Compound & Symmetry & Theory & Volume of the unit cell (Z = 1) [Å³] & Volume per atom [Å³] \\
\hline
Er3TlN & Pm-3m & r²SCAN & 105.6 & 21.12 \\